| compound | space group | system | functional | remark | result |
|---|---|---|---|---|---|
| Tl₂InSbSe₄ (011̄8) surface | R3̄m, rhombohedral | - | r2SCAN | - | surface formation energy 0.16 J/m2 |
| Zr3RhN | Cmcm | - | r2SCAN | - | PDOS(EF) of zirconium 4d orbitals per eV per atom of Zr 0.56; PDOS(EF) of rhodium 4d orbitals per eV per atom of Rh 0.51; PDOS(EF) of nitrogen 2p orbitals per eV per atom of N 0.057 |
| CeOCl | P4/nmm, tetragonal | calculated at 600 K | r²SCAN+U | - | lattice contribution to the thermal conductivity parallel to a 3.3 W/(m K); b-direction phonon thermal conductivity kph 3.3 W/(m K); phonon thermal conductivity parallel to c 1.1 W/(m K) |
| CrS₂ | I4̄2d, tetragonal | - | rev-vdW-DF2 | - | ρ 3.023 g/cm^3; mean distance to the closest neighbouring atom 2.172 Å; cell parameter a 5.100 Å; unit-cell edge length c 9.809 Å; closest interatomic contact involving chromium 2.172 Å |
| K₂N₂F | C2/m, monoclinic | - | BLYP | - | E_form -1.37 eV atom⁻¹ |
| K3Mn2PaSe6 | C2/m | - | HSE06 | - | theoretical smallest direct band-gap energy Eg,dir 2.53 eV; theoretical band gap with SOC 2.37 eV |
| BaThV₂O₈ | P3̄m1, trigonal | - | r²SCAN shifted to the HSE06 gap | - | long-wavelength limit of the optical refractive index n∞ 1.87; high-frequency dielectric constant 3.50; optical constant n at 589 nm 1.91; double refraction at long wavelengths 0.081; optical anisotropy Δn (589 nm) 0.081; Abbe coefficient 28 |
| BaTaO₃ | Pm3̄m, cubic | - | PBEsol | - | density of electronic states g(E) within roughly 0.2 eV on either side of the Fermi level 0.229 states/eV per atom; ħω_p (directional average) 4.960 eV; direction-averaged resistivity scaling figure of merit (ρ0λ) 14.94 10⁻¹⁶ Ω m² |
| Rb₂NpO₄ | I4/mmm, tetragonal | - | r2SCAN | - | distance to the convex hull 0.0 meV/atom; cohesive energy of the solid 5.17 eV atom⁻¹; ρ 6.02 g/cm^3; E_form (SOC) -2.741 eV atom⁻¹ |
| Zn₃V₂TeO₁₀ | P2₁/c, monoclinic | - | r2SCAN | without LO-TO splitting | highest optical phonon frequency at Γ 1048 cm⁻¹ |
| CaAgCrCl₆ | P3̄1c, trigonal | - | r²SCAN+U | - | distance to the convex hull 26 meV/atom; ρ 3.16 g/cm^3 |
| HfPtGa₆ | R3̄m, rhombohedral | - | r2SCAN | - | mean atomic volume 18.3 Å^3/atom |